Formula  Space group  System  Functional  Remark  Result
SnAuAg₄  Amm2, orthorhombic  -  DFT-r2SCAN  -  modulus of rigidity 22.0 GPa; elastic modulus 61.3 GPa; Poisson ratio 0.39; crystallographic density D_x 11.2 g/cm^3; K 95.0 GPa; universal elastic anisotropy index 0.63
B-diniobium pentoxide  -  at 600 K  DFT-r2SCAN  -  median free path ℓ of the phonons that carry heat 11 nm; median group velocity v_g of the heat carriers 3.2 km/s; median relaxation time of heat-carrying phonons 3.4 ps
SrNiGe2Si  I4mm  -  DFT-r2SCAN  -  L* (CIELAB colour) 76; CIELAB a* (+ red, − green) -1; CIE 1976 b* coordinate -3; CIELAB chroma C* 3
TaLaSrBaO₆  Cm, monoclinic  -  DFT-PBEsol  -  enthalpy of formation -3.16 eV atom⁻¹
Zn₂ZrCa  P4/mmm, tetragonal  -  DFT-r2SCAN  -  interband imaginary permittivity ε″ at 0.5 eV 18; interband imaginary permittivity ε″ at 0.75 eV 27; interband imaginary permittivity ε″ at 1 eV 25; interband imaginary permittivity ε″ at 1.25 eV 19; interband imaginary permittivity ε″ at 1.5 eV 21; interband imaginary permittivity ε″ at 2 eV 22
Al₄ZnNi₂Hf  I4/mmm, tetragonal  neutral vacant Hf site, 32-atom cell, from the pure elements  DFT-r2SCAN  -  formation energy 2.72 eV
KAg2SbS4  I-42m  electrons  r2SCAN with spin–orbit coupling  The undoped crystal's own electrons and holes change the coefficient by 10 μV/K or more up to 10¹⁸ per cm³ at 900 K, and the second set's often at heavier doping and lower temperature too. Those values hang on the gap, and on giving electrons and holes the same relaxation time. r2SCAN usually makes a gap too narrow. HSE06 gives these bands a gap of 1.28 eV  peak thermoelectric power factor per relaxation time at 300 K 2.0 ×10¹⁰ W/(m K² s); peak thermoelectric power factor per relaxation time at 600 K 5.3 ×10¹⁰ W/(m K² s); peak thermoelectric power factor per relaxation time at 900 K 8.8 ×10¹⁰ W/(m K² s)
Sn₃Fe₂ZnCu₆S₁₂  I4̄, tetragonal  -  DFT-r2SCAN  -  Fe-site μ_spin magnitude (incl. SOC) 3.22 Bohr magnetons
Al₃InP₃Sb  P3m1, trigonal  -  MACE-MPA-0 (machine-learned potential)  -  lowest optical phonon frequency at Γ (imaginary shown as negative) 50.57 1/cm
ZnCu₂Fe  P4mm, tetragonal  -  DFT-r2SCAN  -  magnetic moment at the Fe site 2.84 Bohr magnetons; magnetic moment at the Zn site -0.05 Bohr magnetons
Cd₂MgS₃  Imm2, orthorhombic  S on the Cd site  DFT-HSE06  -  (2+/1+) CTL above the VBM 0.20 eV; (2+/1+) CTL below the CBM 2.58 eV; (1+/0) CTL above the VBM 0.77 eV; (1+/0) CTL below the CBM 2.01 eV; (0/1-) CTL above the VBM 2.04 eV; (0/1-) CTL below the CBM 0.74 eV
Ce₂SbBr₂  P3̄m1, trigonal  -  r2SCAN+rVV10  -  N(E_F) including spin-orbit coupling 0.97 per eV per atom